CaLaCo2Ge4 (Amm2, no. 38) / r2SCAN / mean atoms-in-molecules (AIM) basin volume for Ca: 13.7 Å³ / mean atoms-in-molecules (AIM) basin volume for La: 21.4 Å³ / mean atoms-in-molecules (AIM) basin volume for Co: 14.8 Å³ / mean atoms-in-molecules (AIM) basin volume for Ge: 21.4 Å³
CaGa4S7 (Pmn21, no. 31) / r2SCAN / mean atoms-in-molecules (AIM) basin volume for Ca: 16.3 Å³ / mean atoms-in-molecules (AIM) basin volume for Ga: 12.4 Å³ / mean atoms-in-molecules (AIM) basin volume for S: 30.7 Å³
CaY2Sc (P4/mmm, no. 123) / r2SCAN / mean atoms-in-molecules (AIM) basin volume for Ca: 21.2 Å³ / mean atoms-in-molecules (AIM) basin volume for Y: 38.9 Å³ / mean atoms-in-molecules (AIM) basin volume for Sc: 35.7 Å³
B19 TiPd / r2SCAN / mean atoms-in-molecules (AIM) basin volume for Ti: 10.8 Å³ / mean atoms-in-molecules (AIM) basin volume for Pd: 20.2 Å³